Formula, Space group, System, Method, Remark, Result
tetragonal Mg4TeSe2S, "P-4m2, #115", conduction electrons, HSE06+SOC, -, highest power factor normalised by the relaxation time at 300 K 1.9 ×10¹⁰ W/(m K² s); highest power factor normalised by the relaxation time at 900 K 15 ×10¹⁰ W/(m K² s)
tetragonal Ga3CuAs2Se2, "P-4m2, #115", conduction electrons, r²SCAN+SOC, "The undoped crystal's own electrons and holes change the coefficient by 10 μV/K or more up to 10¹⁸ per cm³ at 600 K and up to 10¹⁹ at 900 K, and the second set's often at heavier doping and lower temperature too. Those values hang on the gap, and on giving electrons and holes the same relaxation time. r2SCAN usually makes a gap too narrow. HSE06 gives these bands a gap of 0.91 eV", highest power factor normalised by the relaxation time at 300 K 3.1 ×10¹⁰ W/(m K² s); highest power factor normalised by the relaxation time at 600 K 12 ×10¹⁰ W/(m K² s); highest power factor normalised by the relaxation time at 900 K 26 ×10¹⁰ W/(m K² s)